Calculated properties

With Meep, on r2SCAN, we obtain for gamma′-Fe₃NiN an ER of the wire-grid polarizer (WGP) at 193 nm of 21.9 dB and a WGP transmission T (λ = 193 nm) of 28 %.
Calculations on CaAl2C2 in Pnma with Meep, on r2SCAN with the gap of HSE06 yield an ER of the wire-grid polarizer (WGP) at 193 nm of 27.6 dB and a WGP transmission T (λ = 193 nm) of 29 %.